Calculated properties

* orthorhombic Cu₅MnZn₆ (Immm, no. 71): r2SCAN minimum Cu–Zn interatomic distance 2.53 angstrom, minimum Mn–Zn interatomic distance 2.64 angstrom